DFT results

At the r²SCAN+SOC level, Hf_Ta in Ti3TaIn2 intermetallic [#123] (1 out of 4) shows a density of states within about 0.4 eV of the Fermi level of 0.877 states/eV per atom. At the DFT-r2SCAN level, a vanadium substitutional on titanium (next to 3 C) in Ti4Ga2CN [#164] (1 out of 16) shows a density of states within about 0.4 eV of the Fermi level of 0.391 states/eV per atom. At the DFT-PBEsol level, Ni2PtAg3Bi6 intermetallic [#148] shows a density of states within about 0.4 eV of the Fermi level of 0.405 states/eV per atom, a shear modulus (Hill average) of 26.12 GPa, a Young's modulus (Hill average) of 71.11 GPa, a highest zone-centre vibration of the computed cell of 173.7 cm⁻¹, an energy of mixing from PtAgBi2 and NiAgBi2 in the P-3m1 structure of 1.573 meV/atom and a Poisson's ratio (Hill average) of 0.361. According to DFT (LDA), titanium niobium nitride (TiNb5N6) [#189] has a density of states within about 0.4 eV of the Fermi level of 0.304 states/eV per atom. At the DFT-HSE06 level, In4SiS3 [#47] shows a density of states within about 0.4 eV of the Fermi level of 0.250 states/eV per atom. According to DFT-HSE06, Hf3TaAl2 [P-3m1] has a density of states within about 0.4 eV of the Fermi level of 0.641 states/eV per atom. According to r²SCAN+D3(BJ), VSb3S8 [#166] has a density of states within about 0.4 eV of the Fermi level of 0.259 states/eV per atom, a spin polarisation near the Fermi level of 3.68 % and a largest spin moment on one atom of 1.807 μB. According to TM, Hf3WS6Se2 [#12] has a density of states within about 0.4 eV of the Fermi level of 0.350 states/eV per atom. At the SCAN level, Ti4Mn3Fe [P4/mmm] shows a density of states within about 0.4 eV of the Fermi level of 1.068 states/eV per atom. According to DFT-r2SCAN, lanthanum manganese rhodium phosphide (La2Mn3RhP4) [#115] has a density of states within about 0.4 eV of the Fermi level of 0.757 states/eV per atom. According to HISS, N_Ga^{0} (site 1 of 3) in Ga3Al3NAs5 [#6] (supercell size: 24 atoms) has a density of states within about 0.4 eV of the Fermi level of 0.046 states/eV per atom. At the rMGGAC level, a neutral Ba vacancy in BaCaMg [I4mm] (27-atom cell) shows a density of states within about 0.4 eV of the Fermi level of 0.986 states/eV per atom. At the DFT-HSE06 level, a neutral Al vacancy in Ti3AlO [Cmcm] (30-atom cell) (remark: doubtful: the average over energy may be far from the value at the Fermi level itself, and can even change the other way) shows a density of states within about 0.4 eV of the Fermi level of 0.460 states/eV per atom. According to r²SCAN+rVV10, V_In^{0} in nickel indium nitride (Ni6In2N) [#123] (supercell size: 36 atoms) has a density of states within about 0.4 eV of the Fermi level of 0.771 states/eV per atom. At the SOGGA level, HfZr4Cu intermetallic [#123] shows a density of states within about 0.4 eV of the Fermi level of 1.085 states/eV per atom. According to DFT-r2SCAN, Bi_Ge in manganese germanide (MnGe2) [#140] (1 out of 16) has a density of states within about 0.4 eV of the Fermi level of 0.450 states/eV per atom, a spin polarisation near the Fermi level of -19.55 %, a net spin moment of the cell of 15.79 μB and a largest spin moment on one atom of 2.340 μB. At the DFT-r2SCAN level, VCoSi [Pnma] (+3% biaxial strain in the (010) plane) shows a density of states within about 0.4 eV of the Fermi level of 0.648 states/eV per atom and a mean in-plane stress, positive in tension of 8.213 GPa. At the DFT (LDA) level, chromium tantalum niobium boride (CrTa4NbB6) [#10] shows a density of states within about 0.4 eV of the Fermi level of 0.307 states/eV per atom. According to MS-PBEl, CoAl6 intermetallic [#166] (in the ferromagnetic phase) has a density of states within about 0.4 eV of the Fermi level of 0.425 states/eV per atom, a spin polarisation near the Fermi level of -13.86 % and a largest spin moment on one atom of 0.822 μB. At the optB88-vdW level, ordered Ba0.5Sr0.5Ir [#26] shows a density of states within about 0.4 eV of the Fermi level of 0.547 states/eV per atom. According to DFT-HSE06, Sc4BiSb3S4 [#107] has a density of states within about 0.4 eV of the Fermi level of 0.342 states/eV per atom. According to DFT-PBEsol, Ni8CuRhAl10 intermetallic [#139] (+4.5% (001) biaxial strain, out-of-plane dimension fixed) has a density of states within about 0.4 eV of the Fermi level of 0.456 states/eV per atom, an energy relative to the unstrained cell of 49.30 meV/atom and a mean in-plane stress, positive in tension of 13.16 GPa. According to DFT-r2SCAN, a neutral Rh vacancy in RhB [P63/mmc] (32-atom cell) has a density of states within about 0.4 eV of the Fermi level of 0.170 states/eV per atom. At the DFT-HSE06 level, V_Au^{0} in Sr2Au intermetallic [#140] (supercell size: 24 atoms) shows a density of states within about 0.4 eV of the Fermi level of 0.661 states/eV per atom. At the DFT-PBEsol level, CrHfCN [#119] (remark: doubtful: it relaxed to a cell whose proportions differ from the given one's by over 8%) shows a density of states within about 0.4 eV of the Fermi level of 0.459 states/eV per atom, a spin polarisation near the Fermi level of 35.58 % and a largest spin moment on one atom of 2.233 μB. According to WC, ordered Ta0.25Nb0.75Ni2 [#156] has a density of states within about 0.4 eV of the Fermi level of 1.322 states/eV per atom. According to HISS, WRu12 intermetallic [#204] has a density of states within about 0.4 eV of the Fermi level of 0.846 states/eV per atom. At the DFT-r2SCAN level, AuCu3-type YTl3 (at the lattice parameters of UTl3) shows a density of states within about 0.4 eV of the Fermi level of 0.511 states/eV per atom and a highest zone-centre vibration of the computed cell of 128.6 cm⁻¹. According to DFT-HSE06, S_O in WTlOBr4 [#2] (1 out of 4) has a density of states within about 0.4 eV of the Fermi level of 0.336 states/eV per atom. At the rMS-RPBEl level, silver cadmium gallium oxide (AgCd2GaO4) [#121] (remark: doubtful: the average over energy may be far from the value at the Fermi level itself, and can even change the other way) shows a density of states within about 0.4 eV of the Fermi level of 0.255 states/eV per atom. According to MS-PBEl, strontium tantalum titanium oxide (Sr3Ta2TiO9) [#164] has a density of states within about 0.4 eV of the Fermi level of 0.228 states/eV per atom. At the MS0 level, titanium gallium nitride (Ti2GaN) [#194] shows a density of states within about 0.4 eV of the Fermi level of 0.402 states/eV per atom.